DFT results

Pd(SeO3)2 (space group P21/c), (001) surface, ending in half a plane of O over half a plane of O and Se, from the bulk band edges by hybrid DFT (HSE06) -> surface ionization energy 8.38 eV
FeAl2 (space group Fddd) by DFT (r2SCAN) -> electron DOS effective mass 1.3 m_0, N_c at 300 K 3.9e+19 per cm³, gap to the next-higher conduction band in the same spin channel 1.07 eV, m_h* 1.6 m_0, hole density-of-states effective mass 4.3 m_0, effective DOS N_v (T = 300 K) 2.2e+20 per cm³
K2Li3FeO4 (space group P21/c) by r²SCAN+U -> first moment of the normalized potassium partial phonon density of states 136 cm^-1, first moment of the normalized lithium partial phonon density of states 436 cm^-1, first moment of the normalized iron partial phonon density of states 278 cm^-1, first moment of the normalized oxygen partial phonon density of states 368 cm^-1
BNi2Rh4Sn2 (space group I4/mmm) by DFT (r2SCAN) -> real part of the dielectric function at 633 nm -6.0, optical dielectric constant (imaginary part, 633 nm) 24